PBE gives AuIn in P3m1 a volume of the unit cell of 96.53 Å³, a number of formula units Z of 2 and a volume per atom of 24.13 Å³.
PBE gives TaCoSi in Pnma a volume of the unit cell of 159.8 Å³ and a number of formula units Z of 4.
r2SCAN predicts that BeAg2SiTe4 in I-42m has a volume of the unit cell (16 atoms) of 452.0 Å³.
PBE predicts that CdMgZn2Se2Te2 in Cmm2 has a volume of the unit cell of 464.2 Å³, a number of formula units Z of 2 and a volume per atom of 29.01 Å³.